KLiZnO2 (space group C2/m) was studied in PBEsol, where its atomic volume equals 12.7 Å^3/atom.

TaTi2Se4Te2 (space group P3m1) ((0001) plane strained biaxially by +2%) was studied in HSE06+D3(BJ) (remark: doubtful: the average over energy may be far from the value at the Fermi level itself, and can even change the other way), where its density of states within about 0.2 eV of the Fermi energy equals 0.438 states/eV per atom.

Ag2CdGeTe4 (space group Pc) (temperature: 600, bands: hse06, carriers: holes, doping: 19) was studied in derived from AMSET without the carriers' screening of phonons (r²SCAN's bands fitted to HSE06's, with spin-orbit coupling), and from the phonons' Boltzmann equation (r²SCAN), where its ZT_max (p-type, T = 600 K, κph scaled from 300 K) equals 1.18.

The W 4f7/2 core level of ordered W0.25Mo0.75S2 (space group P-6m2) was studied in HSE06, where its core-electron binding energy (CEBE) measured from the VB top equals 31.91 eV.

Within r²SCAN, spinel MgRh2O4 (temperature: 300) is found to have a c-axis phonon thermal conductivity κph at T = 300 K (Boltzmann transport equation, r²SCAN meta-GGA) of 56.03 W/m-K.

Cu3Sc3SiSe8 (space group P-4) was studied in HSE06, where its lowest zone-center optical phonon frequency (negative if imaginary) equals 39.97 cm^-1.

Within r²SCAN, ScSbO4 (space group P21/c) is found to have a splitting of the top two valence bands of 0.29 eV.

Within HSE06, an ytterbium-on-lanthanum substitution (Yb_La) in La18.18Si18.18O63.64 glass (averaged over sites) (remark: this method missed its lab check; a learned potential made the glass; only 2 of 6 sites gave a value) is found to have a +1 → 0 charge transition level above the valence band top, atoms fixed in the relaxed structure of charge state +1 of 2.36 eV and a vertical defect level below Ec, charge state +1 to 0 of 3.56 eV.